Calculated properties

Q: What does DFT-r2SCAN give for NbNi3Se4 [P-43m]?
A: The energy above hull (E_hull) is 60 meV atom⁻¹, the cohesive energy per atom is 4.33 eV atom⁻¹, the DOS at the Fermi level is 0.32 per eV per atom, the unrenormalized Sommerfeld coefficient γ_0 is 6.08 mJ/(mol K²) and the density ρ is 5.78 g/cm3.

Q: What does DFT-r2SCAN give for Rb3AlF7 [P4/mbm]?
A: The energy above hull (E_hull) is 56 meV atom⁻¹, the cohesive energy per atom is 4.15 eV atom⁻¹, the DOS at the Fermi level is 0.96 per eV per atom, the unrenormalized Sommerfeld coefficient γ_0 is 24.9 mJ/(mol K²) and the density ρ is 3.74 g/cm3.

Task: estimate the DFT-r2SCAN result for BaCu2Ga [Pmmn].
Answer: energy above hull (E_hull) 19 meV atom⁻¹, cohesive energy per atom 3.40 eV atom⁻¹, DOS at the Fermi level 0.48 per eV per atom, unrenormalized Sommerfeld coefficient γ_0 4.56 mJ/(mol K²) and density ρ 6.19 g/cm3

Q: What does DFT-r2SCAN give for Li15Nb16O48 [R3]?
A: The energy above hull (E_hull) is 24 meV atom⁻¹, the cohesive energy per atom is 6.09 eV atom⁻¹, the DOS at the Fermi level is 0.21 per eV per atom, the unrenormalized Sommerfeld coefficient γ_0 is 38.7 mJ/(mol K²) and the density ρ is 4.62 g/cm3.

Task: estimate the r²SCAN+U result for NiMnSbO6 [P-31c].
Answer: energy above hull (E_hull) 154 meV atom⁻¹, DOS at the Fermi level 0.41 per eV per atom, unrenormalized Sommerfeld coefficient γ_0 8.73 mJ/(mol K²), density ρ 5.86 g/cm3 and SOC-corrected formation energy -1.417 eV atom⁻¹

Q: What does DFT-r2SCAN give for La2IrSn2 [C2/m]?
A: The energy above hull (E_hull) is 50 meV atom⁻¹, the cohesive energy per atom is 5.15 eV atom⁻¹, the DOS at the Fermi level is 0.45 per eV per atom, the unrenormalized Sommerfeld coefficient γ_0 is 5.25 mJ/(mol K²), the density ρ is 8.27 g/cm3 and the SOC-corrected formation energy is -0.843 eV atom⁻¹.

Q: What does r²SCAN+rVV10 give for Ca2PdBi2 [C2/m]?
A: The energy above hull (E_hull) is 55 meV atom⁻¹, the cohesive energy per atom is 3.61 eV atom⁻¹, the DOS at the Fermi level is 0.38 per eV per atom, the unrenormalized Sommerfeld coefficient γ_0 is 4.45 mJ/(mol K²), the density ρ is 7.38 g/cm3 and the SOC-corrected formation energy is -0.795 eV atom⁻¹.

Task: estimate the DFT-r2SCAN result for Ta4VMn5 [P4/mmm].
Answer: energy above hull (E_hull) 43 meV atom⁻¹, cohesive energy per atom 5.37 eV atom⁻¹, DOS at the Fermi level 0.38 per eV per atom, unrenormalized Sommerfeld coefficient γ_0 9.0 mJ/(mol K²), density ρ 12.35 g/cm3 and SOC-corrected formation energy -0.117 eV atom⁻¹